Calculated properties

formula, symmetry, functional, result
Cs2Te5, "C2/m, No. 12", PET-OMAD-S (machine-learned potential), lowest ω_opt(Γ) (< 0 if imaginary) 44.82 cm-1
BaMgTe2O7, "Ama2, No. 40", DFT (r2SCAN), first moment of the normalized barium partial phonon density of states 96 cm-1; first moment of the normalized magnesium partial phonon density of states 336 cm-1; first moment of the normalized tellurium partial phonon density of states 217 cm-1; first moment of the normalized oxygen partial phonon density of states 438 cm-1